DFT results

r²SCAN+U gives ZnNiPt2O6 (Cmmm) (at 300 K) a phonon frequency below which 50% of the heat is carried for a grain size of 100 nm of 125 cm-1 and a phonon frequency below which 90% of the heat is carried for a grain size of 100 nm of 316 cm-1.